Calculated properties

compound; space group; method; result
orthorhombic Ga3OSr6; Cmc21, no. 36; r2SCAN; "convex hull distance ΔE_hull 112 meV/atom; energy of cohesion 3.01 eV/atom; density of states at the Fermi level 0.34 per eV per atom; unrenormalised electronic heat capacity coefficient 8.1 mJ/(mol K²); crystallographic density Dx 3.57 g/cm3"
Ca3NiGa2; Pnma; r2SCAN; "convex hull distance ΔE_hull 49 meV/atom; energy of cohesion 3.16 eV/atom; density of states at the Fermi level 0.73 per eV per atom; unrenormalised electronic heat capacity coefficient 10.38 mJ/(mol K²); crystallographic density Dx 3.50 g/cm3"
monoclinic In2Ti5; C2/m, no. 12; r2SCAN; "convex hull distance ΔE_hull 15 meV/atom; energy of cohesion 4.23 eV/atom; density of states at the Fermi level 0.62 per eV per atom; unrenormalised electronic heat capacity coefficient 10.15 mJ/(mol K²); crystallographic density Dx 6.03 g/cm3"
hexagonal Al2Mg3RhY3; P-62m, no. 189; r2SCAN; "convex hull distance ΔE_hull 53 meV/atom; energy of cohesion 3.77 eV/atom; density of states at the Fermi level 0.84 per eV per atom; unrenormalised electronic heat capacity coefficient 17.91 mJ/(mol K²); crystallographic density Dx 4.01 g/cm3"
tetragonal Al8Co4Zr; I4/mmm, no. 139; r2SCAN; "convex hull distance ΔE_hull 48 meV/atom; energy of cohesion 4.57 eV/atom; density of states at the Fermi level 0.49 per eV per atom; unrenormalised electronic heat capacity coefficient 15.1 mJ/(mol K²); crystallographic density Dx 5.12 g/cm3"
hexagonal Cu6PdZn; P-6m2, no. 187; r2SCAN; "convex hull distance ΔE_hull 76 meV/atom; energy of cohesion 3.69 eV/atom; density of states at the Fermi level 0.31 per eV per atom; unrenormalised electronic heat capacity coefficient 5.92 mJ/(mol K²); crystallographic density Dx 9.43 g/cm3"
triclinic Au3CuGa; P-1, no. 2; r2SCAN; "convex hull distance ΔE_hull 36 meV/atom; energy of cohesion 3.48 eV/atom; density of states at the Fermi level 0.29 per eV per atom; unrenormalised electronic heat capacity coefficient 3.40 mJ/(mol K²); crystallographic density Dx 15.15 g/cm3; E_form (SOC) -0.090 eV/atom"
RhIn3; P42/mnm; r2SCAN; "convex hull distance ΔE_hull 0.0 meV/atom; energy of cohesion 3.55 eV/atom; density of states at the Fermi level 0.19 per eV per atom; unrenormalised electronic heat capacity coefficient 1.80 mJ/(mol K²); crystallographic density Dx 8.37 g/cm3"
tetragonal AlPt2Zn; I4/mmm, no. 139; r2SCAN; "convex hull distance ΔE_hull 27 meV/atom; energy of cohesion 4.96 eV/atom; density of states at the Fermi level 0.20 per eV per atom; unrenormalised electronic heat capacity coefficient 1.92 mJ/(mol K²); crystallographic density Dx 14.11 g/cm3; E_form (SOC) -0.819 eV/atom"
tetragonal Cu2MnS4Sb; I-42m, no. 121; r2SCAN; "convex hull distance ΔE_hull 94 meV/atom; energy of cohesion 3.62 eV/atom; density of states at the Fermi level 0.23 per eV per atom; unrenormalised electronic heat capacity coefficient 4.32 mJ/(mol K²); crystallographic density Dx 4.32 g/cm3; E_form (SOC) -0.441 eV/atom"
orthorhombic BrMnTe; Pmmn, no. 59; r2SCAN+rVV10; "convex hull distance ΔE_hull 105 meV/atom; energy of cohesion 3.19 eV/atom; density of states at the Fermi level 0.44 per eV per atom; unrenormalised electronic heat capacity coefficient 3.09 mJ/(mol K²); crystallographic density Dx 5.43 g/cm3; E_form (SOC) -0.707 eV/atom"
hexagonal BiNTi2; P63/mmc, no. 194; r2SCAN; "convex hull distance ΔE_hull 137 meV/atom; energy of cohesion 5.09 eV/atom; density of states at the Fermi level 0.45 per eV per atom; unrenormalised electronic heat capacity coefficient 4.20 mJ/(mol K²); crystallographic density Dx 8.60 g/cm3; E_form (SOC) -0.959 eV/atom"
Sn6TeSe2S3; C2/m; r2SCAN+rVV10; "convex hull distance ΔE_hull 65 meV/atom; energy of cohesion 3.56 eV/atom; density of states at the Fermi level 0.03 per eV per atom; unrenormalised electronic heat capacity coefficient 1.0 mJ/(mol K²); crystallographic density Dx 5.66 g/cm3; E_form (SOC) -0.392 eV/atom"
Bi2CuMnSe5; Cmc21; r2SCAN+rVV10; "convex hull distance ΔE_hull 65 meV/atom; energy of cohesion 3.34 eV/atom; density of states at the Fermi level 0.34 per eV per atom; unrenormalised electronic heat capacity coefficient 7.29 mJ/(mol K²); crystallographic density Dx 7.22 g/cm3; E_form (SOC) -0.386 eV/atom"
Mg2Ir2Zn3; C2/m; r2SCAN; "convex hull distance ΔE_hull 53 meV/atom; energy of cohesion 3.47 eV/atom; density of states at the Fermi level 0.23 per eV per atom; unrenormalised electronic heat capacity coefficient 3.85 mJ/(mol K²); crystallographic density Dx 10.18 g/cm3; E_form (SOC) -0.304 eV/atom"
orthorhombic Mg5Pd2Pt; Pbam, no. 55; r2SCAN; "convex hull distance ΔE_hull 48 meV/atom; energy of cohesion 3.42 eV/atom; density of states at the Fermi level 0.28 per eV per atom; unrenormalised electronic heat capacity coefficient 5.28 mJ/(mol K²); crystallographic density Dx 6.50 g/cm3; E_form (SOC) -0.608 eV/atom"